Task: estimate the r2SCAN meta-GGA result for Ca2 Mn1 O6 Ta1 (P21/m).
Answer: bulk modulus 160 GPa

Q: What does r2SCAN meta-GGA give for Ca1 Mg1 Pt1 (P-62m)?
A: The bulk modulus is 68 GPa.

Task: estimate the r2SCAN meta-GGA result for O4 Sb1 Sc1 (Cmmm).
Answer: bulk modulus 193 GPa

Task: estimate the r2SCAN meta-GGA result for Ca2Pd3Sb2 (C2/m).
Answer: bulk modulus 77 GPa

Q: What does r2SCAN+U give for Na2MnO4 (Cmcm)?
A: The bulk modulus is 43 GPa.

Task: estimate the r2SCAN meta-GGA result for Pd2Pt8As3Se5 (P1).
Answer: bulk modulus 142 GPa

Q: What does r2SCAN meta-GGA give for Nb1 V3 W1 (C2/m)?
A: The bulk modulus is 168 GPa.

Q: What does DFT (PBEsol) give for Au2 Ga1 Ni1 Sc4 (R-3m)?
A: The bulk modulus is 110 GPa.

Q: What does r2SCAN meta-GGA give for lutetium oxysulfide (P-3m1)?
A: The bulk modulus is 137 GPa.

Task: estimate the r2SCAN+U result for CsBa2NiO4 (P4/mbm).
Answer: bulk modulus 59 GPa

Q: What does r2SCAN meta-GGA give for Fe2CoGa (F-43m)?
A: The bulk modulus is 172 GPa.

Task: estimate the r2SCAN+U+rVV10 result for Br3 Fr1 V1 (P63/mmc).
Answer: bulk modulus 19 GPa